First-principles data

C₁₂H₁₇FN₂O₃ (space group P-1) / HSE / theoretical band-gap energy 4.06 eV
TbScGe (space group I4/mmm) / GGA-PBEsol / theoretical band-gap energy 0.00 eV